DFT results

compound; space group; functional; remark; net magnetic moment [μB/formula unit]
tetragonal Ag3 Ti2; I4/mmm; HSEsol; another spin order may be lower; 2.26
Mg2Ti3; P-3m1; r2SCAN meta-GGA; -; 0.00
cubic Hg3 Mg1 Se4; P-43m; HSE06 hybrid DFT; -; 0.00
Ba3Zn3(TeO6)(PO4)2; P321; HSE06 hybrid DFT; -; 0.00
2H-vanadium disulfide; -; DFT-LDA; -; 0.00
monoclinic Mn2 Pd8 Sb1; C2/m; r2SCAN meta-GGA; -; 0.00
rhombohedral Gd1 In3 O6; R3; r2SCAN meta-GGA; the magnetic order is undecided; 7.0
hexagonal C4 Ce2 F1 Li3 O12; P63/mmc; MGGAC; another spin order may be lower; 2.00
rhombohedral Ca3 In4 La1; R-3m; r2SCAN meta-GGA; -; 0.00
orthorhombic lithium orthotitanate (Li4TiO4); Cmcm; HSE06 hybrid DFT; -; 0.00
MoIrCo6; P4/mmm; PBEsol+SOC; another spin order may be lower; 4.42
Zr2CoAl3; R-3m; r2SCAN meta-GGA; -; 0.00
hexagonal Sc3In; P63/mmc; BLYP; -; 1.22
tetragonal Cs4 La1 Np3 O12; I4/mmm; r2SCAN+U; -; 0.00
BaAcSn2; Fm-3m; r2SCAN+rVV10; -; 0.00
monoclinic B1 Ca2 Ir2; C2/c; r2SCAN meta-GGA; -; 0.00
orthorhombic In1 Sr1; Fdd2; r2SCAN meta-GGA; -; 0.00
orthorhombic Eu1 Hf3 N5; Cmcm; r2SCAN meta-GGA; the magnetic order is undecided; 6.00
monoclinic Mn2 Na6 O7; Pc; PBE+U; another spin order may be lower; 6.0
orthorhombic C1 F1 N1 S1 Sn1; Pnma; r2SCAN+rVV10; -; 0.00
orthorhombic As3 Ni3 Zr2; Pnma; r2SCAN meta-GGA; -; 0.00
YNiGa4; Cmcm; r2SCAN meta-GGA; -; 0.00
tetragonal Ca1 Mn1 Sn1; P4/nmm; GGA-PBEsol; not the ground state; 3.68
Ag16Zn8Si7O28(AsO4); P1; r2SCAN meta-GGA; -; 0.00